Simulation summary

crystal; symmetry; system; theory; remark; result
FeNi₃Se₄; P-43m; -; r²SCAN; -; "log-log slope of magnetic moment versus volume 0.73; bulk modulus 44.8 GPa"
Ga₄Ti₅; P6₃/mcm; neutral vacancy on the Ti sublattice (V_Ti), 6g site at (0.28, 0, 0.25), under Ti-rich conditions; r²SCAN; -; "E_f (unrelaxed) 2.63 eV; net moment change -2.9 Bohr magnetons"
Bi₂O₆W; Cmc2₁; electron transport; r²SCAN + spin-orbit coupling; -; peak relaxation-time-normalized power factor at 300 K 6.6 ×10¹⁰ W/(m K² s)
AgCu₃Sc₄; P4/mmm; -; r²SCAN; -; "distance between the nearest scandium and copper atoms 2.80 angstrom; distance between the nearest scandium and silver atoms 2.95 angstrom"
cubic HfO₂; -; -; r²SCAN; has imaginary modes; "most negative vibrational frequency of the lattice -230 cm-1; upper limit of the phonon spectrum 709 cm-1; highest LO phonon frequency at Γ 634 cm-1"
Al₂Pd₉Te; P4/mmm; -; r²SCAN; -; "ε″ (interband, 3 eV) 13; ε″ (interband, 5 eV) 5.3"
Au₃GdLi₂; P4/mmm; -; PBEsol; -; K_0 69 GPa
CaRu₃Ta₂; P-3m1; -; r²SCAN; -; K_0 184 GPa